Computed values

InSnAg4 in P4/mmm, #123 | HSE06 | volume of the unit cell (6 atoms): 119.0 Å³
antiperovskite PdCo3N | PBE | volume of the unit cell: 54.85 Å³ | number of formula units Z: 1
AlIrRuTa in Pmmm, #47 | LDA | volume of the unit cell: 57.54 Å³ | number of atoms in the cell: 4
AlFeF5 in Immm, #71 | PBE | volume of the unit cell: 171.2 Å³ | number of atoms in the cell: 14 | volume per atom: 12.23 Å³
Mn16O31Cl in Fmm2, #42 | r²SCAN+U | volume of the unit cell: 1834 Å³ | number of atoms in the cell: 192
IrU3Rb2O12 in R-3m, #166 | r2SCAN | volume of the unit cell (hexagonal axes, 54 atoms): 964.4 Å³
Ga2CdTe2Cl4 in P2/m, #10 | r²SCAN+rVV10 | volume of the unit cell: 254.3 Å³ | number of atoms in the cell: 9
LiAu3 in Fmmm, #69 | PET-OMat-S (machine-learned potential) | volume of the unit cell: 269.6 Å³ | number of formula units Z: 4